{"formula": "spinel CdIn2O4", "sg": "Fd-3m", "xc": "r2SCAN", "non-SOC r2SCAN band gap [eV]": 1.57}
{"formula": "C14H20N6NiS4", "sg": "P-1", "xc": "r2SCAN", "non-SOC r2SCAN band gap [eV]": 1.24}
{"formula": "As2BaGa2", "sg": "P2/m", "xc": "r2SCAN", "non-SOC r2SCAN band gap [eV]": 0.31}
{"formula": "rubidium arsenate", "sg": "Pnma", "xc": "r2SCAN", "non-SOC r2SCAN band gap [eV]": 4.17}
{"formula": "AuOSbSe", "sg": "P21", "xc": "r2SCAN", "non-SOC r2SCAN band gap [eV]": 1.80}
{"formula": "CsNa2Be6(BO3)5", "sg": "C2", "xc": "r2SCAN", "non-SOC r2SCAN band gap [eV]": 5.01}
{"formula": "KLu5S8", "sg": "C2/m", "xc": "r2SCAN", "non-SOC r2SCAN band gap [eV]": 2.37}
{"formula": "Br6KLaMg", "sg": "P-31c", "xc": "r2SCAN", "non-SOC r2SCAN band gap [eV]": 4.43}
{"formula": "GaMgO4Tl", "sg": "R3m", "xc": "r2SCAN", "non-SOC r2SCAN band gap [eV]": 1.48}
{"formula": "MgN6Re2Sr3", "sg": "P-3m1", "xc": "r2SCAN", "non-SOC r2SCAN band gap [eV]": 1.45}
{"formula": "AgBa2BrO2", "sg": "R-3m", "xc": "r2SCAN", "non-SOC r2SCAN band gap [eV]": 3.03}
{"formula": "AgBe4O7Sb", "sg": "P63mc", "xc": "r2SCAN", "non-SOC r2SCAN band gap [eV]": 3.03}
{"formula": "P6Sn2Sr5", "sg": "Pbam", "xc": "r2SCAN", "non-SOC r2SCAN band gap [eV]": 0.40}
{"formula": "O4Rb2TaTl", "sg": "I-4", "xc": "r2SCAN", "non-SOC r2SCAN band gap [eV]": 3.10}
{"formula": "C6Cl2N2S2Se2", "sg": "P21/c", "xc": "r2SCAN", "non-SOC r2SCAN band gap [eV]": 0.74}
{"formula": "rhombohedral SbI3", "sg": "R-3", "xc": "r2SCAN", "non-SOC r2SCAN band gap [eV]": 2.27, "measured": "band gap 2.3 eV"}